Computed values

tetragonal CuAu (112) (space group No. 141); the study of adsorption in HSE06+D4 (starting from r²SCAN's structures); O adsorption energy (HSE06+D4) 1.92 eV; ΔE_ads(OH) at the HSE06-D4 level 0.39 eV; E_ads(O) − E_ads(OH) (HSE06+D4) 1.52 eV